First-principles data

- PuO(PO<sub>4</sub>) (Pnma): r2SCAN+U maximum integrated spin magnetization within an atomic sphere 2.72 Bohr magnetons, min E(other magnetic orders) − min E(altermagnetic orders) -1.1 meV per magnetic atom
- Y5Zn (P4/mmm): DFT-r2SCAN maximum integrated spin magnetization within an atomic sphere 0.59 Bohr magnetons
- Ag<sub>4</sub>NiF<sub>7</sub> (P-1): r2SCAN+U maximum integrated spin magnetization within an atomic sphere 1.73 Bohr magnetons
- Sc<sub>3</sub>ZrFe (Pnma): DFT-r2SCAN maximum integrated spin magnetization within an atomic sphere 1.19 Bohr magnetons, splitting between spin-up and spin-down bands averaged over the top 1 eV of filled states 0.024 eV, average spin splitting in the lowest 1 eV of unoccupied states 0.031 eV, highest degree of spin polarisation of an electric current 13 %, min E(other magnetic orders) − min E(altermagnetic orders) 4.4 meV per magnetic atom
- Sc<sub>13</sub>Zr<sub>3</sub> (Amm2): DFT-r2SCAN maximum integrated spin magnetization within an atomic sphere 0.56 Bohr magnetons
- Ca<sub>2</sub>NiPoO<sub>6</sub> (P2<sub>1</sub>/c): r2SCAN+U maximum integrated spin magnetization within an atomic sphere 1.67 Bohr magnetons, min E(other magnetic orders) − min E(altermagnetic orders) -1.8 meV per magnetic atom
- ushkovite (MgFe<sub>2</sub>(PO<sub>4</sub>)<sub>2</sub>(OH)<sub>2</sub>·8H<sub>2</sub>O): r2SCAN+U maximum integrated spin magnetization within an atomic sphere 4.05 Bohr magnetons
- La<sub>5</sub>Tc<sub>2</sub>O<sub>12</sub> (C2/m): DFT-r2SCAN maximum integrated spin magnetization within an atomic sphere 1.01 Bohr magnetons
- V<sub>2</sub>Zn<sub>2</sub>Ga (Cmcm): DFT-r2SCAN maximum integrated spin magnetization within an atomic sphere 1.24 Bohr magnetons
- CrMo2S4 (C2/c): DFT-r2SCAN maximum integrated spin magnetization within an atomic sphere 3.22 Bohr magnetons
- Eu<sub>2</sub>Pb (Pnma): DFT-r2SCAN maximum integrated spin magnetization within an atomic sphere 7.06 Bohr magnetons, min E(other magnetic orders) − min E(altermagnetic orders) -16 meV per magnetic atom
- tetragonal FeNi2AuN (P4/mmm): DFT-r2SCAN maximum integrated spin magnetization within an atomic sphere 2.74 Bohr magnetons
- GdPdZn (P-62m): DFT-r2SCAN maximum integrated spin magnetization within an atomic sphere 7.11 Bohr magnetons
- Fe<sub>2</sub>MnAl (Immm): DFT-r2SCAN maximum integrated spin magnetization within an atomic sphere 3.27 Bohr magnetons
- Zr<sub>3</sub>MnIr<sub>2</sub> (P4/mmm): DFT-r2SCAN maximum integrated spin magnetization within an atomic sphere 3.56 Bohr magnetons
- MnMoF<sub>6</sub> (P-1): r2SCAN+U maximum integrated spin magnetization within an atomic sphere 4.21 Bohr magnetons